First-principles data

ZrRu2Ge2 [I4/mmm] was studied in MS-PBEl, where its cell volume V (Z = 2) equals 165.3 Å³ and its volume per atom equals 16.53 Å³.
Within r2SCAN, RbSc2TlSe4 [P-6m2] is found to have a cell volume V of 215.0 Å³, a number of formula units Z of 1 and a volume per atom of 26.88 Å³.
C6H2B2Cl2O4 [P-1] was studied in r2SCAN+D3(BJ), where its cell volume V (16 atoms) equals 204.7 Å³.
WCo3Si4 [R3] was studied in PBEsol, where its cell volume V (hexagonal axes) equals 282.7 Å³ and its number of atoms in the cell equals 24.
Rb2PuI2Br4 [C2/m] was studied in r2SCAN+rVV10, where its cell volume V (Z = 2) equals 688.0 Å³ and its volume per atom equals 38.22 Å³.
SrMg6Zn6 [Immm] was studied in r2SCAN, where its cell volume V (Z = 2) equals 496.6 Å³.
Hg2UO4 [C2/m] was studied in r2SCAN+rVV10, where its cell volume V (Z = 2) equals 211.7 Å³.
Within LDA, NbSiC2 [P3m1] is found to have a cell volume V (Z = 1) of 47.73 Å³ and a volume per atom of 11.93 Å³.
Within PET-OMAD-S (machine-learned potential), Hg2Zn2SeTe3 [R3m] is found to have a cell volume V (hexagonal axes, 24 atoms) of 715.9 Å³.
CaMg2P2 [I4/mmm] was studied in PBEsol, where its cell volume V (10 atoms) equals 207.9 Å³.
K3VO4 [P63] was studied in r2SCAN, where its cell volume V (Z = 2) equals 360.0 Å³ and its volume per atom equals 22.50 Å³.
Ba2MnTiS6 [R-3m] was studied in r2SCAN, where its cell volume V (hexagonal axes, Z = 6) equals 1347 Å³ and its volume per atom equals 22.45 Å³.